PtCa3O6 (space group #148)
functional: r2SCAN
elastic constant C11: 182 GPa
elastic constant C12: 81.0 GPa
elastic constant C13: 88.9 GPa
elastic constant C33: 138 GPa
elastic constant C44: 38.5 GPa
elastic constant C14: 1.7 GPa

Ga3Zn4MgLa2 (space group #115)
functional: r2SCAN
elastic constant C11: 139 GPa
elastic constant C12: 29.5 GPa
elastic constant C13: 50.0 GPa
elastic constant C33: 115 GPa
elastic constant C44: 57.6 GPa
elastic constant C66: 48.4 GPa

Na3SbS3 (space group #198)
functional: r2SCAN
elastic constant C11: 42.7 GPa
elastic constant C12: 16.3 GPa
elastic constant C44: 12.9 GPa

Ni2FeO5B (space group #55)
functional: r2SCAN+U
elastic constant C44: 49.1 GPa
elastic constant C55: 62.3 GPa
elastic constant C66: 120 GPa

Cd2SnSiAs4 (space group I-4)
functional: r2SCAN+rVV10 and r2SCAN
elastic constant C16: 0.6 GPa

C10H14CdN8O2 (space group #2)
functional: r2SCAN+rVV10
elastic constant C45: 1.6 GPa
elastic constant C46: -1.4 GPa
elastic constant C56: 3.2 GPa

Al2RhTi3N (space group #227)
functional: r2SCAN
elastic constant C11: 347 GPa
elastic constant C12: 104 GPa
elastic constant C44: 109 GPa

Ca5Cu2Ir2O12 (space group P1)
functional: r2SCAN
elastic constant C24: 6.9 GPa
elastic constant C25: 8.2 GPa
elastic constant C26: -6.9 GPa
elastic constant C34: 6.0 GPa
elastic constant C35: -0.1 GPa
elastic constant C36: -1.3 GPa